At the DFT (LDA) level, Al2 Pd1 (space group Fm-3m, #225) shows a unit cell volume (Z = 4) of 199.1 Å³.
According to DFT-r2SCAN, Cu2 Hf2 Zn15 (space group R-3m, #166) has a volume of the unit cell (hexagonal axes, Z = 3) of 814.5 Å³ and a volume per atom of 14.29 Å³.
According to DFT-r2SCAN, B1 Li1 Ru1 (space group Fddd, #70) has a unit cell volume (48 atoms) of 579.4 Å³ and a volume per atom of 12.07 Å³.
At the DFT-r2SCAN level, Mn2 Np1 (space group Fd-3m, #227) shows a unit cell volume (Z = 8) of 413.8 Å³.
At the DFT-r2SCAN level, C2 Si1 Ta1 (space group P3m1, #156) shows a volume of the unit cell of 146.4 Å³ and a number of formula units Z of 3.
According to BEEF-vdW, xenotime-type lutetium orthophosphate has a volume of the unit cell of 286.3 Å³ and a number of formula units Z of 4.
At the PET-OMat-S (machine-learned potential) level, B4 Co4 Ni3 Pt1 (space group Amm2, #38) shows a volume of the unit cell (24 atoms) of 220.2 Å³.
According to DFT-r2SCAN, La4Al3O10 (space group I4/mmm) has a volume of the unit cell of 396.1 Å³ and a number of formula units Z of 2.